| Formula | Space group | expt. | Functional | Formation energy [eV per atom] |
|---|---|---|---|---|
| TaCoNi$_{2}$Al$_{4}$ | P4/mmm, tetragonal | - | PET-OMat-S (machine-learned potential) | -0.41 |
| Ni$_{2}$ZrGe | P6$_{3}$/mmc, hexagonal | - | r2SCAN | -0.64 |
| Ta$_{4}$Nb$_{5}$ | I4/mmm, tetragonal | - | PET-OMAD-S (machine-learned potential) | 0.00 |
| ordered AgBr$_{0.75}$I$_{0.25}$ | Pm-3m, cubic | - | r2SCAN | -0.50 |
| CrCl3 | C2/m | formation enthalpy -560 kJ/mol (monoclinic) | r2SCAN+rVV10 | -1.59 |
| PdAgGa2 | P4/mmm | - | r2SCAN | -0.22 |
| LaAgO$_{2}$ | R-3m, rhombohedral | - | HSE06 | -2.27 |
| Sr3BaS4 | Pm-3m | - | PBEsol | -2.17 |